1. Cu2Cr3TeS4 in P6/mmm: DFT-LDA gain of a non-collinear order over the lowest collinear one 25.0 meV per magnetic atom, gain of a non-collinear order with the crystal held 27.9 meV per magnetic atom, gain of a non-coplanar order over the lowest flat or collinear one 0.0 meV per magnetic atom, gain of the lowest order found, collinear or not, over the try's own 25.0 meV per magnetic atom, angle between the nearest spins that lie on no one line 120 °, lead of the lowest order, collinear or not, over parallel spins 138 meV per magnetic atom